First-principles data

Formula & Space group & System & Method & Result \\
\hline
RuCo2PtAl4 & C2/m & Ni substituting for Co, 1 in 8 & DFT (r2SCAN) & cell parameter a 5.788 angstrom; lattice constant b 11.50 angstrom; c-axis length 3.015 angstrom; average distance from the dopant site to its 8 nearest neighbors 2.506 angstrom; volume change per atom 0.272 % \\
Cs2NpSnTe4 & P2/m & - & r²SCAN+rVV10 & ⟨q_Bader⟩(Cs) 0.75 e; ⟨q_Bader⟩(Np) 1.71 e; ⟨q_Bader⟩(Sn) 0.77 e; ⟨q_Bader⟩(Te) -1.00 e \\
Ba2 La1 O6 Th1 & P2₁/c & - & hybrid DFT (HSE06) & theoretical band gap in one spin channel 6.07 eV \\
β-Cs₂CdI₄ & - & - & r²SCAN+rVV10 & theoretical Eg 3.35 eV \\
Ag1 As2 Au1 Sr2 & P6̄m2 & - & r²SCAN+rVV10 & Im ε_inter at ħω = 3 eV 13; Im ε_inter at ħω = 5 eV 7.4 \\
Si7C & Pmm2 & - & GFN1-xTB (tight binding) & mean atomic volume 18.8 Å3/atom \\
O4 S1 Te1 & Cc & Sb_Te & r²SCAN, against HSE06's band edges & donor energy level below the bottom of the conduction band 3.31 eV; acceptor ionisation energy (EA − EV) 1.07 eV; depth of the defect's deepest level from the nearer band edge 1.07 eV \\
Sb in Al at 600 K & - & - & DFT (r2SCAN) & free energy change per solute atom on segregation from the bulk to grain boundaries -0.739 eV; solute segregation energy at the strongest trapping site -1.02 eV; volume change per dissolved impurity atom 12.3 Å3 \\